DFT results

Y<sub>0.5</sub>Bi<sub>0.5</sub>Al<sub>0.75</sub>Sc<sub>0.25</sub>O<sub>3</sub>/YIn<sub>0.75</sub>Sc<sub>0.25</sub>O<sub>3</sub> interface, coherently strained to (001)-oriented SrTiO<sub>3</sub>
functional: a dielectric-dependent hybrid+SOC
remark: this method failed a lab check: barrier for electrons
conduction-band offset (YIn0.75Sc0.25O3 minus Y0.5Bi0.5Al0.75Sc0.25O3): 0.709 eV

La<sub>2</sub>CuZn<sub>4</sub>Al<sub>3</sub> (P-4m2, #115)
functional: r2SCAN meta-GGA
mean Bader basin volume V<sub>Bader</sub> of La: 23.1 Å^3
mean Bader basin volume V<sub>Bader</sub> of Cu: 17.6 Å^3
mean Bader basin volume V<sub>Bader</sub> of Zn: 21.9 Å^3
mean Bader basin volume V<sub>Bader</sub> of Al: 14.8 Å^3

dipotassium oxide (K<sub>2</sub>O) (Pnma, #62)
functional: MACE-MPA-0 (machine-learned potential)
softest optical mode frequency at q = 0 (negative if unstable): 53.34 cm^-1

Cs5Cd2Tl11 (Amm2), (011) surface, ending in half a plane of Cs over Cs and Tl
functional: r2SCAN meta-GGA
E<sub>vac</sub> − E<sub>F</sub>: 1.5 eV

Mg<sub>8</sub>Zn<sub>2</sub>Sn (C2/m, #12)
functional: r2SCAN meta-GGA
elastic stiffness C46: 1.5 GPa

hexagonal Hf3Zr3IrBi2 intermetallic (P-62m)
functional: r2SCAN meta-GGA
number of electrons in occupied 5d states per Hf atom: 3.0
Hf 5d-band center vs. E<sub>F</sub> (occupied states): -2.05 eV
number of electrons in occupied 4d states per Zr atom: 3.2
Zr 4d-band center vs. E<sub>F</sub> (occupied states): -1.73 eV
number of electrons in occupied 5d states per Ir atom: 7.8
Ir 5d-band center vs. E<sub>F</sub> (occupied states): -3.50 eV

SrCuSbOSe<sub>2</sub> (P2<sub>1</sub>/m, #11), vanadium replacing Cu, in the growth limit that most favours this defect
functional: r2SCAN with HSE06 band edges
remark: further charges may be stable
formation energy at the VBM for charge state +2: 1.49 eV
formation energy at the VBM for charge state +1: 2.62 eV
formation energy at the VBM for charge state 0: 4.06 eV
formation energy at the VBM for charge state -1: 5.32 eV

Sc4NiPd2Zn (R-3m)
functional: r2SCAN meta-GGA
number of electrons in occupied 3d states per Zn atom: 9.9
Zn 3d-band center vs. E<sub>F</sub> (occupied states): -7.39 eV

CdAl<sub>4</sub>As<sub>4</sub>S (R3m, #160)
functional: r2SCAN meta-GGA
static dielectric constant: 10

Co<sub>7</sub>Cu(100) surface (Imm2, #44), film thickness 3.7 Å
functional: MACE-MPA-0 (machine-learned potential)
surface energy per unit area: 2.5 J m⁻²

OsPS (P2<sub>1</sub>/c, #14)
functional: r2SCAN meta-GGA
r2SCAN electron-phonon coupling constant λ at a doping of 0.05 holes per atom: 0.428
ω<sub>log</sub> (r2SCAN, 0.05 holes/atom): 26.2 meV
superconducting T<sub>c</sub> from an anisotropic r2SCAN calculation at a hole concentration of 0.05 per atom: 1.9 K
r2SCAN-calculated critical temperature for superconductivity at a hole doping level of 0.05 per atom: 1.6 K

CoNi<sub>4</sub>Al<sub>5</sub> (P4/mmm, #123)
functional: r2SCAN meta-GGA
remark: metallic, and in good metals electrons carry most of the heat
κ<sub>e</sub> (Wiedemann–Franz, 300 K): 95 W m-1 K-1
Pugh ratio (K/G): 1.91
longitudinal speed of sound: 7.04 km s⁻¹
transverse sound velocity: 3.91 km s⁻¹
mean sound speed: 4.35 km s⁻¹
Debye temperature: 571 K
lower limit of lattice thermal conductivity: 1.6 W m-1 K-1